Calculated properties

We ran DFT (r2SCAN) on rhombohedral Ru4Ba7O15Br2 (space group R-3m, no. 166) and found that its magnetic moment per atom is 0.07 Bohr magnetons per atom.
We ran DFT (r2SCAN) on tetragonal GaAu4Ca5 (space group P4/mmm, no. 123) and found that its bulk elastic modulus is 53 GPa.
When tetragonal Cu2LiSbSe4 (space group I-42m, no. 121) is calculated with DFT (r2SCAN), the atomic volume is 23.5 Å³/atom.
We ran r2SCAN+rVV10 on monoclinic CdTlBr2F (space group P2_1/m, no. 11) and found that its Br 4p PDOS per atom integrated over occupied states is 5.5, its occupied Br 4p band center relative to the valence band maximum is -1.56 eV, its F 2p PDOS per atom integrated over occupied states is 5.7 and its occupied F 2p band center relative to the valence band maximum is -2.89 eV.
When trigonal LuSrIO6 (space group P-31c, no. 163) is calculated with DFT (r2SCAN), the enthalpy of formation is -2.08 eV atom⁻¹.
When Fe9Al2Zn (space group P-3m1) is calculated with DFT (r2SCAN), the frequency of the lowest Γ-point optical mode (negative values denote imaginary frequencies) is 123.8 cm^-1.
When triclinic Ga2BaGeS6 (space group P1, no. 1) is calculated with r2SCAN + SOC, the valence-band spin splitting is 10 meV and the magnitude of the conduction-band spin splitting is 4 meV.
When a film of Ba3SnO(110) [Pm-3m] on Sm(0001) [P6_3/mmc] is calculated with r2SCAN+rVV10, the W_sep is 0.811 J m⁻², the shortest interfacial contact distance is 3.23 Å and the contact potential is -1.55 eV.
When monoclinic WHfRbCsB2O9 (space group C2, no. 5) is calculated with DFT (r2SCAN), the density ρ is 4.52 g cm⁻³, the formation energy ΔE_cp relative to the most competing phases is 32 meV atom⁻¹ and the cohesive energy is 6.30 eV atom⁻¹.
When triclinic C5H11F4N2P (space group P-1, no. 2) is calculated with r2SCAN+rVV10, the mean net atomic charge of C from Bader analysis is 0.43 e, the mean net atomic charge of H from Bader analysis is 0.01 e, the mean net atomic charge of P from Bader analysis is 3.62 e, the mean net atomic charge of N from Bader analysis is -1.28 e and the mean net atomic charge of F from Bader analysis is -0.83 e.
We ran DFT (r2SCAN) on Rb3K3BaHfNb6O21 (space group R3) and found that its magnetic moment per atom is 0.00 Bohr magnetons per atom.
We ran DFT (LDA) on substitutional selenium on the silicon site (site 3 of 3) in 6H-SiC (1 in 24) (remark: doubtful: it includes the strain energy of another functional's geometry) and found that its substitution energy is 5.77 eV.
When triclinic AlLuCdSe3Te (space group P1, no. 1) is calculated with DFT (r2SCAN), the frequency of the lowest Γ-point optical mode (negative values denote imaginary frequencies) is 45.64 cm^-1, the average ε_∞ is 5.672 and the n_avg (long-wavelength limit, mean over directions) is 2.382.
We ran r2SCAN+rVV10 on rhombohedral MgY3La4Te8 (space group R-3m, no. 166) and found that its electric field gradient V_zz at Y is -0.61 ×10²¹ V/m², its asymmetry parameter η of the Y EFG tensor is 0.75 and its electric field gradient V_zz at Mg is 0.03 ×10²¹ V/m².
We ran vdW-DF-cx on tetragonal Au2Pd4PtCu (space group I4/mmm, no. 139) and found that its density of states within about 0.2 eV of the Fermi energy is 0.980 states/eV per atom.
When rhombohedral Ni2Fe3VP6O24 (space group R3, no. 146) is calculated with r2SCAN+U, the magnetic moment per atom is 0.03 Bohr magnetons per atom.